Computed values

Compound & Space group & Case & Method & Remark & Result \\
\hline
monoclinic Y$_6$As$_2$Te$_3$Se & C2/m & - & r²SCAN+rVV10 & - & Y 4d partial density of states at the Fermi level per eV per Y atom 0.59; As 4s partial density of states at the Fermi level per eV per As atom 0.005; As 4p partial density of states at the Fermi level per eV per As atom 0.062; Te 5s partial density of states at the Fermi level per eV per Te atom 0.005; Te 5p partial density of states at the Fermi level per eV per Te atom 0.076; Se 4p partial density of states at the Fermi level per eV per Se atom 0.040 \\
orthorhombic HfCs$_2$O$_3$ & Cmcm & - & DFT-r2SCAN & - & average electron effective mass 0.86 m_0 \\
tetragonal PbTiO$_3$(100) on Xe(111) & - & - & r²SCAN+rVV10 with HSE06 band edges & - & barrier height for holes going from PbTiO$_3$ to Xe 2.20 eV; barrier height for electrons going from Xe to PbTiO$_3$ -1.91 eV \\
DyMoO4Cl & C2/m & (001) surface, ending in Cl over Dy, 2 O, O and Mo, from the bulk band edges & DFT-r2SCAN & 4f levels left out & surface electron affinity (EA) 6.01 eV \\
Ba2TeCl2 & P-3m1 & - & r²SCAN+rVV10 & - & ΔH$_f$ -2.65 eV atom⁻¹ \\
monoclinic Al$_2$EuCl$_8$ & P2/c & - & r²SCAN+rVV10 & - & net spin moment 0.64 Bohr magnetons per atom \\
Cmc21 Zn2PN3(100) on P42/mnm SnO2(100) & - & - & r²SCAN+rVV10 with HSE06 band edges & - & barrier height for holes going from Zn$_2$PN$_3$ to SnO$_2$ 2.48 eV; barrier height for electrons going from SnO$_2$ to Zn$_2$PN$_3$ 3.84 eV \\
orthorhombic MnMg$_2$O$_3$ & Immm & - & r²SCAN+U & - & E_above_hull 22 meV atom⁻¹; crystal density 4.24 g cm⁻³ \\
triclinic C$_{20}$H$_{24}$N$_4$O$_8$ & P$\bar{1}$ & - & r²SCAN+rVV10 & - & C 2p PDOS per atom integrated over occupied states 2.5; centre of gravity of the occupied C 2p states with respect to the top of the valence band -5.67 eV; H 1s PDOS per atom integrated over occupied states 0.6; centre of gravity of the occupied H 1s states with respect to the top of the valence band -6.64 eV; O 2p PDOS per atom integrated over occupied states 4.7; centre of gravity of the occupied O 2p states with respect to the top of the valence band -4.12 eV \\
orthorhombic CmBO$_3$ & Pnma & - & DFT-r2SCAN & - & mean net Bader charge per curium atom 2.23 e; mean net atomic charge of B from Bader analysis 2.40 e; mean net atomic charge of O from Bader analysis -1.54 e \\
GdBiCuO4 & I4mm & - & r²SCAN+rVV10 & - & ΔH$_f$ -2.05 eV atom⁻¹ \\
monoclinic In$_2$GeS$_4$ & C2/m & free carriers (electrons) & r²SCAN + spin-orbit coupling & The undoped crystal's own electrons and holes change the coefficient by 10 μV/K or more up to 10¹⁹ per cm³ at 900 K, and the second set's often at heavier doping and lower temperature too. Those values hang on the gap, and on giving electrons and holes the same relaxation time. r2SCAN usually makes a gap too narrow. HSE06 gives these bands a gap of 1.15 eV & maximum power factor per unit relaxation time (PF/τ) at room temperature 10 ×10¹⁰ W/(m K² s); maximum power factor per unit relaxation time (PF/τ) at 600 K 29 ×10¹⁰ W/(m K² s); maximum power factor per unit relaxation time (PF/τ) at 900 K 49 ×10¹⁰ W/(m K² s) \\
rhombohedral MgCaTe$_2$ & R$\bar{3}$m & - & DFT-r2SCAN & - & lowest zone-center optical phonon frequency (negative if imaginary) 80.20 cm^-1; κ$_l$,avg (300 K) 3.191 W/(m K); lattice thermal conductivity perpendicular to the c axis at room temperature 2.921 W/(m K); c-axis lattice thermal conductivity at room temperature 3.731 W/(m K); average κ$_L$ at room temperature (isotopically pure) 3.248 W/(m K) \\
ScPt$_3$(110) on top of SrTa$_4$O$_{11}$(11$\bar{2}$0) & - & - & r²SCAN+rVV10 & - & d$_{min}$ (film–substrate) 2.05 angstrom \\
tetragonal Al$_{10}$PdLa$_2$ & I4/mmm & - & DFT-r2SCAN & - & La 5d partial density of states at the Fermi level per eV per La atom 0.32; La 4f partial density of states at the Fermi level per eV per La atom 0.14; Pd 4d partial density of states at the Fermi level per eV per Pd atom 0.040; Al 3p partial density of states at the Fermi level per eV per Al atom 0.16 \\
tetragonal Zr$_2$CN & P4/mmm & - & DFT-r2SCAN & - & elastic stiffness C11 485 GPa; elastic stiffness C12 144 GPa; elastic stiffness C13 112 GPa; elastic stiffness C33 529 GPa; elastic stiffness C44 173 GPa; elastic stiffness C66 202 GPa \\
La2HfN3 & P-3m1 & neutral N vacancy & DFT-r2SCAN & - & E$_{vac}$ (most electronegative element) 3.55 eV; vacancy-induced change in total magnetic moment 0.00 μ_B \\
Ir(111) on CdF2(111) (fluorite structure) & - & - & r²SCAN+rVV10 & this method failed a lab check: a work of adhesion's change between two substrates & W$_{sep}$ 0.880 J m-2; W$_{adh}$ (upper limit 2 × metal surface energy) 0.883 J m-2; contact angle (CA) 134 ° \\
orthorhombic HfSc$_5$ & Amm2 & - & DFT-r2SCAN & metallic, and in good metals electrons carry most of the heat & bulk modulus divided by modulus of rigidity 1.68; longitudinal elastic wave velocity (v$_l$) 4.99 km/s; transverse sound velocity 2.88 km/s; mean sound speed 3.20 km/s; Debye temperature θ$_D$ 329 K; κ$_L$,min 0.71 W/(m K) \\
bcc Ta & - & migration of the $\mathrm{Re_{Ta}}$–$\mathrm{V_{Ta}}$ pair & DFT-r2SCAN & - & migration barrier in all three dimensions 2.14 eV; highest TS energy among impurity hops 2.14 eV; diffusional activation energy 4.98 eV; E$_{form}$(vacancy) 3.05 eV; solute–vacancy pair binding energy (negative = repulsive) 0.21 eV \\
NiFe2V3(PO4)6 & P1 & - & r²SCAN+U & - & B$_0$ 141 GPa \\
Sr(In$_x$Y$_{1-x}$)$_2$O$_4$ (x = 0.375) & Pnma & randomly mixed alloy & DFT-HSE06 & - & calculated band-gap energy (incl. SOC) 4.62 eV \\
Ni(111)–YF$_3$(010) interface & - & - & r²SCAN+rVV10 & this method failed a lab check: a work of adhesion's change between two substrates & W$_{sep}$ 0.48 J m-2; W$_{adh}$ (upper limit 2 × metal surface energy) 0.48 J m-2; contact angle (CA) 144 ° \\
monoclinic IrBr$_3$ & C2/m & - & r²SCAN + spin-orbit coupling & - & intrinsic S at T = 900 K (DOS scattering model) -260 uV/K \\